Formula, Symmetry, System, Functional, Remark, Result
C3 Te2 Zr4, P6₃/mmc, -, r²SCAN, -, calculated band gap 0.00 eV
Zr3Ta2Ga3, P63/mcm, -, r²SCAN, -, "electrons per atom (filled shells, Ga 4p) 2.5; band centre from the Fermi level (filled shells, Ga 4p) -2.15 eV"
Ce1 Ge3 Nb1, P6₃/mmc, -, r²SCAN, -, nearest neighbours (Ge–Ge) 2.52 Å; nearest neighbours (Nb–Ge) 2.65 Å; nearest neighbours (Ce–Ge) 3.19 Å
ottemannite Sn2S3, Pnma, (103) surface, r²SCAN+rVV10, -, surface energy 0.28 J/m²
N5 Th4 Y1, R3̄m, -, r²SCAN, -, density 10.75 g/cm³; energy above competing phases 18 meV/atom; cohesive energy 6.94 eV/atom; states at Fermi level 0.40 per eV per atom
CTGS (catangasite), -, -, r²SCAN, -, gap slope with pressure 34.3 meV/GPa; calculated gap slope with log volume -3.81 eV; hydrostatic bulk modulus 111 GPa
Be2PtS3, P-4m2, -, HSE, -, formation energy -1.00 eV per atom
Hf2 N1 Sn2 Y2, I4/mmm, -, r²SCAN, -, volume 22.1 Å³ per atom
Al1 Pd4 Y5, P4/mmm, -, r²SCAN, -, mean Bader charge (Y) 1.60 e; mean Bader charge (Pd) -1.66 e; mean Bader charge (Al) -1.35 e
Rb2MnCrS4, Fddd, at 300 K, r²SCAN+rVV10, -, lattice thermal conductivity 0.95 W/(m K); isotopically pure lattice thermal conductivity 0.96 W/(m K); lattice thermal conductivity in 100 nm grains 0.84 W/(m K); lattice thermal diffusivity 0.68 mm²/s; isochoric heat capacity 1.40 MJ/(m³ K); heat capacity weighted anharmonic linewidth percent of frequency 4.2
hexagonal caesium cadmium bromide, -, electrons in the conduction band, HSE06+SOC, -, "highest power factor over relaxation time (with a coefficient of at least 100 microvolt per K, 300 K) 2.4 ×10¹⁰ W/(m K² s); highest power factor over relaxation time (with a coefficient of at least 100 microvolt per K, 600 K) 6.9 ×10¹⁰ W/(m K² s); highest power factor over relaxation time (with a coefficient of at least 100 microvolt per K, 900 K) 14 ×10¹⁰ W/(m K² s)"
Br1 Cl1 H2 O2 Pb2, P3m1, -, SevenNet-0 (machine-learned potential), -, lowest optical phonon at the zone centre (negative if imaginary) 26.39 cm⁻¹
Fe1 Ir1 O6 Sc1, P3̄1c, -, r²SCAN+U, -, "electrons per atom (filled shells, O 2p) 4.9; band centre from the valence band top (filled shells, O 2p) -3.36 eV"
Fe2 La1 O6 Sr1, P2₁/m, -, r²SCAN+U, -, volume 11.8 Å³ per atom
As3 P1 Se6, Pm, -, BEEF-vdW, doubtful, electron effective mass 0.23 electron masses
BaAu2Sn2, I4/mmm, +4.5% shear strain between [110] and [001], AM05, doubtful: it relaxed to a cell whose proportions differ from the given one's by over 8%, lowest optical phonon at the zone centre (negative if imaginary) 44.35 cm⁻¹